Computed values

| Crystal | Symmetry | Functional | Result | expt. |
|---|---|---|---|---|
| Ca1 Cs2 Cu3 F12 | R-3m | r2SCAN | E_above_hull 0.0 meV per atom; cohesive energy 3.94 eV per atom; total DOS at the Fermi energy 0.22 per eV per atom; bare Sommerfeld coefficient 9.4 mJ/(mol K²); ρ_calc 4.26 g/cm3 | - |
| Ba2 Cu1 O6 Os1 | I4/mmm | r2SCAN | E_above_hull 16 meV per atom; cohesive energy 5.26 eV per atom; total DOS at the Fermi energy 0.60 per eV per atom; bare Sommerfeld coefficient 14.3 mJ/(mol K²); ρ_calc 7.78 g/cm3; formation energy E_f calculated with spin–orbit coupling (SOC) -1.951 eV per atom | - |
| Sc3ZrRu4 | R-3m | r2SCAN | E_above_hull 0.0 meV per atom; cohesive energy 6.01 eV per atom; total DOS at the Fermi energy 0.59 per eV per atom; bare Sommerfeld coefficient 11.12 mJ/(mol K²); ρ_calc 7.93 g/cm3 | - |
| Pd2 Pt8 Ru1 | C2/m | r2SCAN | E_above_hull 11 meV per atom; cohesive energy 5.47 eV per atom; total DOS at the Fermi energy 1.24 per eV per atom; bare Sommerfeld coefficient 32.0 mJ/(mol K²); ρ_calc 18.68 g/cm3; formation energy E_f calculated with spin–orbit coupling (SOC) -0.018 eV per atom | - |
| Ba1 Bi1 Np1 O2 | P1 | r2SCAN+rVV10 | E_above_hull 150 meV per atom; cohesive energy 5.59 eV per atom; total DOS at the Fermi energy 0.16 per eV per atom; bare Sommerfeld coefficient 1.90 mJ/(mol K²); ρ_calc 8.00 g/cm3; formation energy E_f calculated with spin–orbit coupling (SOC) -2.521 eV per atom | - |
| Al1 Zr1 | Pbcm | r2SCAN | E_above_hull 43 meV per atom; cohesive energy 5.14 eV per atom; total DOS at the Fermi energy 0.54 per eV per atom; bare Sommerfeld coefficient 2.52 mJ/(mol K²); ρ_calc 5.00 g/cm3 | Al1 Zr1 (Cmcm): density 5.022 g/cm³ (X-ray density) |
| Au2 Mn1 Pt5 | I4/mmm | r2SCAN | E_above_hull 40 meV per atom; cohesive energy 5.04 eV per atom; total DOS at the Fermi energy 0.62 per eV per atom; bare Sommerfeld coefficient 11.68 mJ/(mol K²); ρ_calc 18.83 g/cm3; formation energy E_f calculated with spin–orbit coupling (SOC) -0.216 eV per atom | - |
| Cu3 La2 Sn6 | Cmcm | r2SCAN | E_above_hull 1 meV per atom; cohesive energy 4.00 eV per atom; total DOS at the Fermi energy 0.30 per eV per atom; bare Sommerfeld coefficient 7.8 mJ/(mol K²); ρ_calc 7.48 g/cm3; formation energy E_f calculated with spin–orbit coupling (SOC) -0.446 eV per atom | - |